crystal & space group & system & method & remark & result \\
\hline
non-crystalline Si₀.₅₁Li₀.₃₃B₀.₁₆O₁.₄₂₅ & - & - & r2SCAN+rVV10 & a learned potential made the glass & 300 K min. thermal conductivity (Cahill-Pohl) 1.1 W m⁻¹ K⁻¹; high-temperature limit of the Cahill-Pohl minimum thermal conductivity 1.2 W m⁻¹ K⁻¹; longitudinal wave velocity 5.29 km/s; transverse speed of sound 3.25 km/s \\
Cs2Cu2ZrTe4 & C222 & Sc substituting for Zr, 1 in 4 & hybrid DFT (HSE06) & - & calculated widest gap in the density of states around EF 1.946 eV; calculated gap between the highest occupied and lowest unoccupied levels 0.000 eV \\
O₆SY₂ & I-42m & - & hybrid DFT (HSE06) & doubtful & hole conductivity effective mass (directional harmonic mean) 1.886 m_0 \\
Sr2PtGaN & P21/m & - & DFT (r2SCAN) & - & shear modulus G 16.9 GPa; elastic modulus 45.7 GPa; Poisson coefficient 0.35; crystal density 6.63 g cm⁻³; B 46.0 GPa; universal anisotropy factor AU 1.8 \\
Ag₂Ge₄PdPtSr₂ & C222 & - & MACE-MPA-0 (machine-learned potential) & - & GH 24.94 GPa; Young's modulus (Voigt–Reuss–Hill average) 66.62 GPa; ω_max(Γ) of the simulation cell 180.7 1/cm; energy of mixing ΔE_mix (reference states: SrPdAgGe₂ and SrPtAgGe₂, both in space group I-4m2) -1.804 meV/atom; isotropic Poisson ratio (VRH) 0.335; polycrystalline P-wave velocity 3.610 km/s \\
LiGdF4 & I41/a & - & rev-vdW-DF2 & - & lattice parameter along the a axis 5.235 Å; length of lattice vector c 10.991 Å \\
Br₆CaLaTl & P-31c & - & r2SCAN+rVV10 & - & average Bader charge of Tl 0.73 e; average Bader charge of Ca 1.56 e; average Bader charge of La 2.02 e; average Bader charge of Br -0.72 e \\
Zr3O3N2 & Cmcm & - & an independent-particle absorption spectrum (r2SCAN+rVV10, shifted to HSE06's gap) & - & calculated energy of the absorption threshold above the fundamental gap 0.14 eV; Δn(589 nm) 0.189; refractive index at a wavelength of 589 nm 2.33 \\
film of TlBiS₂ (01-12) (R-3m) on Pb₂ZrTiO₆ (110) (I4mm) [perovskite (100)] & - & - & r2SCAN+rVV10 with HSE06 band edges & - & valence band offset of TlBiS₂ with respect to Pb₂ZrTiO₆ 1.38 eV \\
CdI₆Sn₂ & R-3 & carriers: holes & HSE06 with spin-orbit coupling where it matters, averaged at 300 K, over all directions & - & HSE06 mean hole effective mass mh* 1.25 m_0 \\
AgIn₅ & I4/mcm & under 2 GPa & DFT (r2SCAN) & - & mean atomic volume 24.0 Å3/atom \\
Mg3BiN & C2/m & - & DFT (r2SCAN) & - & absorption cross section per unit volume of a small sphere in water from 400 to 700 nm 22 μm²/μm³; absorption cross section per unit volume of a small sphere in water from 700 to 1350 nm 4.8 μm²/μm³ \\
baddeleyite-type titanium dioxide & - & missing titanium atom (VTi) & r2SCAN with HSE06 band edges & further charges may be stable & unpaired electron count at charge +2 0.00; unpaired electron count at charge +1 1; unpaired electron count at charge 0 0.00; unpaired electron count at charge -4 0.00 \\
As₄CdIn₄Se & R3m & tin dopant on an indium site (SnIn), Wyckoff position 3a (0, 0, 0.4) & r2SCAN+rVV10 with HSE06 band edges & Its formation energy is below zero at every Fermi level, so either the crystal takes up this defect in bulk, or a competing phase that would limit it isn't listed & donor level (0/+) above Ev 0.43 eV; donor ionization energy (0/+) 0.01 eV \\
actinium phosphide & P6₃/mmc & - & the RPA on a second structure type (on r2SCAN's orbitals) & - & RPA total energy of the NaCl-type polymorph relative to this structure -250 meV/atom \\
ScWO4 & Cmmm & - & r2SCAN+U & - & c-axis hole effective mass 0.58 m_0; b-axis hole effective mass 8.3 m_0 \\
La₅N₆Sr & C2/m & - & DFT (r2SCAN) & - & average Bader charge of Sr 1.44 e; average Bader charge of La 1.81 e; average Bader charge of N -1.75 e \\
BiNbSn₂ & Pbcm & - & r2SCAN+rVV10 & - & E_f -0.04 eV atom⁻¹ \\
rock-salt gallium telluride & - & (1 1 0) face, half a layer of GaTe termination above GaTe & DFT (r2SCAN) & - & mean in-plane tensile surface stress 1.0 N/m \\
maghrebite (MgAl₂(AsO₄)₂(OH)₂·8H₂O) & - & - & r2SCAN shifted to the HSE06 gap & - & n at 589 nm along the indicatrix axis 29° from the crystallographic c axis 1.56; refractive index at 589 nm in a direction 48° from the a axis 1.57; refractive index at 589 nm for light polarized at 30° to b 1.58 \\
AgAu₂CuSn₂ & Immm & [100] axis strained by +2%, remaining dimensions unchanged & DFT (r2SCAN) & - & DOS near EF (about ±0.2 eV) 0.322 states/eV per atom; strain energy Es 2.706 meV/atom; σ (uniaxial, tension positive) 2.279 GPa \\
Cl₉K₃Mn₂Pb & P-3m1 & - & r2SCAN+U+rVV10 & - & E_above_hull 69 meV/atom; crystal density 2.95 g cm⁻³; formation energy per atom including spin-orbit coupling -1.771 eV atom⁻¹ \\
AgCaGeY & F-43m & - & DFT (r2SCAN) & - & calculated energy gap 0.00 eV \\
Al₂PdPt₄Y & I4/mmm & - & DFT (r2SCAN) & - & ε2^inter(0.5 eV) 17; ε2^inter(0.75 eV) 27; ε2^inter(1 eV) 27; ε2^inter(1.25 eV) 22; ε2^inter(1.5 eV) 29; ε2^inter(2 eV) 23 \\
CHfTa₂ & Cmmm & - & SG4 & - & DOS near EF (about ±0.2 eV) 0.477 states/eV per atom; Fermi velocity averaged over the Fermi surface 4.245 10⁵ m/s \\
B₂O₅Th & C2/c & - & DFT (r2SCAN) & - & BTE-calculated LTC along the a axis at 300 K using r2SCAN 2.85 W m⁻¹ K⁻¹; lattice thermal cond. κ_latt ∥ b (T = 300 K, r2SCAN, Boltzmann eq.) 2.12 W m⁻¹ K⁻¹; κL along c at 300 K (r2SCAN-BTE) 1.88 W m⁻¹ K⁻¹; phonon mean free path at 50% cumulative lattice thermal conductivity at 300 K (BTE, r2SCAN) 14.7 nm; directionally averaged lattice thermal conductivity κl at 300 K for a monoisotopic composition (Peierls–Boltzmann equation, r2SCAN) 2.32 W m⁻¹ K⁻¹; τ_4ph⁻¹/τ_tot⁻¹ for heat-carrying modes (r2SCAN-BTE, T = 300 K) 26.8 % \\
C17H11BrN2 & P-1 & - & r2SCAN+rVV10 & - & mean atomic volume 10.1 Å3/atom \\
chromium gallium carbide MAX phase & - & +1% [0001] uniaxial strain & DFT-PBEsol & - & DOS near EF (about ±0.2 eV) 0.816 states/eV per atom; strain energy Es 0.918 meV/atom; σ (uniaxial, tension positive) 2.796 GPa \\
InSnSe & P-3m1 & at 600 K & r2SCAN+rVV10 & metallic, and in good metals electrons carry most of the heat; the lattice part leaves out scattering by electrons, so may be too high & lattice thermal conductivity along the a axis within a single 100 nm grain 1.9 W m⁻¹ K⁻¹; intragrain lattice thermal conductivity along b for a grain size of 100 nm 1.9 W m⁻¹ K⁻¹; lattice thermal conductivity κL of an individual 100 nm crystallite along the c axis 0.38 W m⁻¹ K⁻¹ \\
CaF₅Ru & P2₁/c & - & DFT (r2SCAN) & - & bulk modulus B 54 GPa \\
Si (100) (Fd-3m)/Ba₃GeO (010) (Pnma) interface & - & - & r2SCAN+rVV10 & - & minimum distance across the interface d_min 1.67 Å \\
TbAg₃(CN)₆·3H₂O & P6₃/mcm & - & r2SCAN+rVV10 & 4f levels left out & E_above_hull 321 meV/atom; crystal density 3.54 g cm⁻³ \\